r2SCAN gives Rb5Tl3O [Cmcm] an effective mass of electrons along the crystallographic c axis of 0.36 m₀, an electron effective mass along b of 0.73 m₀ and a m_e* along a of 0.83 m₀.
r2SCAN predicts that Ba2AgScO4 [P4/mmm] has an in-plane (ab) electron effective mass of 1.2 m₀ and an effective mass of electrons along the crystallographic c axis of 4.2 m₀.
r²SCAN+rVV10 predicts that SrCaMgSbAs [Cmc21] has a m_e* along a of 0.17 m₀, an effective mass of electrons along the crystallographic c axis of 0.87 m₀ and an electron effective mass along b of 0.89 m₀.
r²SCAN+U+rVV10 gives MgMn5Br12 [C2/m] an electron effective mass along b of 1.0 m₀ and a m_e* along a of 1.1 m₀.
r²SCAN+U gives Mn3NbO8 [Cc] an electron effective mass along b of 4.6 m₀, an effective electron mass at 6° to the a direction of 11 m₀ and a conduction-band effective mass at 6° from the normal to the (001) plane of 41 m₀.
r²SCAN+rVV10 predicts that H14SiC4N2F6 [P-1] has a conduction-band effective mass at 19° from the normal to the (001) plane of 0.99 m₀, an effective mass of conduction electrons along a direction inclined 23° to the reciprocal lattice vector a* of 1.7 m₀ and an electron effective mass m_e* (8° off the b-axis) of 3.5 m₀.
r2SCAN gives BaCu2CrS4 [I222] an electron effective mass along b of 8.5 m₀, a m_e* along a of 15 m₀ and an effective mass of electrons along the crystallographic c axis of 25 m₀.
r2SCAN predicts that BaSm2PdO5 [P4/mbm] has an in-plane (ab) electron effective mass of 4.0 m₀ and an effective mass of electrons along the crystallographic c axis of 2.6 m₀.
r²SCAN+rVV10 gives RbGaBiH [P3m1] an in-plane (ab) electron effective mass of 0.015 m₀ and an effective mass of electrons along the crystallographic c axis of 0.39 m₀.
r2SCAN predicts that ZrSi2O6 [C2/c] has an electron m* at 3° relative to the c axis of 4.4 m₀, an electron effective mass along b of 9.7 m₀ and an effective mass of conduction electrons along a direction inclined 3° to the reciprocal lattice vector a* of 20 m₀.
r²SCAN+rVV10 gives KZnCrTe3 [P21/m] a m_e* at 14° from [101] of 0.38 m₀, an electron effective mass along b of 0.50 m₀ and a m_e* at 7° from [10−1] of 1.4 m₀.
r2SCAN predicts that Ba4BiInO8 [Cmmm] has an electron effective mass along b of 0.54 m₀, a m_e* along a of 0.64 m₀ and an effective mass of electrons along the crystallographic c axis of 0.69 m₀.